Simulation summary

Q: What does r²SCAN give for NH4Y(SO4)2·H2O [P2_1/c]?
A: The stiffness matrix element C11 is 86.5 GPa, the stiffness matrix element C12 is 31.4 GPa, the stiffness matrix element C13 is 40.5 GPa, the stiffness matrix element C22 is 43.6 GPa, the stiffness matrix element C23 is 29.8 GPa and the stiffness matrix element C33 is 86.9 GPa.

Task: estimate the r²SCAN result for Sr5AgO6 [C2/m].
Answer: stiffness matrix element C46 -7.1 GPa

Task: estimate the r²SCAN+rVV10 result for NbOI3 [C2].
Answer: stiffness matrix element C46 0.5 GPa

Task: estimate the r²SCAN result for Ga5O7(OH) [P6_3mc].
Answer: stiffness matrix element C11 363 GPa, stiffness matrix element C12 158 GPa, stiffness matrix element C13 107 GPa, stiffness matrix element C33 300 GPa and stiffness matrix element C44 56.0 GPa

Q: What does r²SCAN+rVV10 give for Co2Te [Cmcm]?
A: The stiffness matrix element C44 is 24.5 GPa, the stiffness matrix element C55 is 50.3 GPa and the stiffness matrix element C66 is 22.3 GPa.

Task: estimate the r²SCAN result for LaGa2Al [Amm2].
Answer: stiffness matrix element C11 152 GPa, stiffness matrix element C12 39.5 GPa, stiffness matrix element C13 38.7 GPa, stiffness matrix element C22 104 GPa, stiffness matrix element C23 48.2 GPa and stiffness matrix element C33 111 GPa

Task: estimate the r²SCAN result for Sr6Ta2O11 [P1].
Answer: stiffness matrix element C11 154 GPa, stiffness matrix element C12 67.3 GPa, stiffness matrix element C13 62.7 GPa, stiffness matrix element C22 162 GPa, stiffness matrix element C23 63.3 GPa and stiffness matrix element C33 204 GPa

Task: estimate the r²SCAN+U result for CaNi2O4 [P-1].
Answer: stiffness matrix element C11 241 GPa, stiffness matrix element C12 68.2 GPa, stiffness matrix element C13 57.3 GPa, stiffness matrix element C22 261 GPa, stiffness matrix element C23 77.8 GPa and stiffness matrix element C33 218 GPa

Task: estimate the r²SCAN result for Mg3WO6 [P2_1/c].
Answer: stiffness matrix element C46 -1.7 GPa

Task: estimate the r²SCAN+rVV10 result for C12H10Na2O6P2 [C2/c].
Answer: stiffness matrix element C44 7.4 GPa, stiffness matrix element C55 32.7 GPa, stiffness matrix element C66 7.3 GPa, stiffness matrix element C15 40.3 GPa, stiffness matrix element C25 8.7 GPa and stiffness matrix element C35 18.7 GPa

Q: What does r²SCAN give for Y4FeGa6Ge6 [Im-3m]?
A: The stiffness matrix element C11 is 122 GPa, the stiffness matrix element C12 is 61.0 GPa and the stiffness matrix element C44 is 43.7 GPa.

Q: What does r²SCAN+rVV10 give for CaB2N2H10 [C2]?
A: The stiffness matrix element C46 is -0.7 GPa.

Q: What does r²SCAN give for TiTaCr [Imma]?
A: The stiffness matrix element C11 is 201 GPa, the stiffness matrix element C12 is 85.2 GPa, the stiffness matrix element C13 is 99.8 GPa, the stiffness matrix element C22 is 233 GPa, the stiffness matrix element C23 is 106 GPa and the stiffness matrix element C33 is 176 GPa.

Task: estimate the r²SCAN result for Na4SeO5 [P-1].
Answer: stiffness matrix element C45 -5.6 GPa, stiffness matrix element C46 2.0 GPa and stiffness matrix element C56 -3.9 GPa

Task: estimate the r²SCAN result for Hf4Ru3Rh [I4/mmm].
Answer: stiffness matrix element C11 314 GPa, stiffness matrix element C12 156 GPa, stiffness matrix element C13 138 GPa, stiffness matrix element C33 332 GPa, stiffness matrix element C44 78.4 GPa and stiffness matrix element C66 86.0 GPa

Task: estimate the r²SCAN result for Nb2Ni2GeSi [Pmc2_1].
Answer: stiffness matrix element C11 306 GPa, stiffness matrix element C12 180 GPa, stiffness matrix element C13 167 GPa, stiffness matrix element C22 333 GPa, stiffness matrix element C23 118 GPa and stiffness matrix element C33 343 GPa

Task: estimate the r²SCAN result for BaPdZnSn2 [P4/nmm].
Answer: stiffness matrix element C11 99.3 GPa, stiffness matrix element C12 32.1 GPa, stiffness matrix element C13 50.8 GPa, stiffness matrix element C33 93.7 GPa, stiffness matrix element C44 26.1 GPa and stiffness matrix element C66 27.0 GPa

Q: What does r²SCAN+U give for MgCo2F6 [R3]?
A: The stiffness matrix element C15 is 2.5 GPa.

Task: estimate the r²SCAN+rVV10 result for Rb2Te5 [C2/m].
Answer: stiffness matrix element C11 29.6 GPa, stiffness matrix element C12 14.4 GPa, stiffness matrix element C13 15.4 GPa, stiffness matrix element C22 29.1 GPa, stiffness matrix element C23 7.0 GPa and stiffness matrix element C33 33.8 GPa

Task: estimate the r²SCAN result for Ti5Zn2Sn [I4/mmm].
Answer: stiffness matrix element C11 154 GPa, stiffness matrix element C12 104 GPa, stiffness matrix element C13 90.0 GPa, stiffness matrix element C33 158 GPa, stiffness matrix element C44 93.4 GPa and stiffness matrix element C66 96.4 GPa

Task: estimate the r²SCAN+rVV10 result for C26H40O2 [P-1].
Answer: stiffness matrix element C11 49.2 GPa, stiffness matrix element C12 12.3 GPa, stiffness matrix element C13 16.8 GPa, stiffness matrix element C22 15.1 GPa, stiffness matrix element C23 8.1 GPa and stiffness matrix element C33 16.5 GPa

Q: What does r²SCAN give for CaRuIr2Ga4 [R-3m]?
A: The stiffness matrix element C11 is 263 GPa, the stiffness matrix element C12 is 116 GPa, the stiffness matrix element C13 is 56.7 GPa, the stiffness matrix element C33 is 126 GPa, the stiffness matrix element C44 is 59.3 GPa and the stiffness matrix element C14 is -29.2 GPa.

Q: What does r²SCAN give for DyAu2In [Fm-3m]?
A: The stiffness matrix element C11 is 122 GPa, the stiffness matrix element C12 is 95.5 GPa and the stiffness matrix element C44 is 36.1 GPa.

Q: What does r²SCAN give for Mg2AuGa3 [Pmm2]?
A: The stiffness matrix element C44 is 38.8 GPa, the stiffness matrix element C55 is 0.2 GPa and the stiffness matrix element C66 is 13.7 GPa.